Calculated properties

| Compound | Space group | Theory | Frequency of the strongest IR mode [1/cm] | Intensity of the strongest IR band [km/mol] | sum of IR intensities [km/mol] | Highest infrared-active longitudinal optical mode frequency [1/cm] |
|---|---|---|---|---|---|---|
| InO4W | Cmmm | r2SCAN+U and HSE06 | 334 | 2207 | 7051 | 843 |
| Gd2Mo3O12 | P-421m | r2SCAN and HSE06 | 848 | 4085 | 14672 | 1003 |
| MnNa6Se4 | P6_3mc | r2SCAN+rVV10 and HSE06 | 137 | 354 | 1562 | 257 |
| La2S6ScTi | P2_1/c | r2SCAN and HSE06 | 219 | 1232 | 7870 | 407 |
| potassium silicide (KSi) | I4_1/acd | DFT-r2SCAN | 126 | 65.9 | 251 | 367 |
| MnH2C6O4S | C2/c | r2SCAN+rVV10 and HSE06 | 1555 | 1362 | 5795 | 3240 |
| AgHoTe2 | P-42_1m | r2SCAN+rVV10 and r2SCAN | 144 | 249 | 720 | 169 |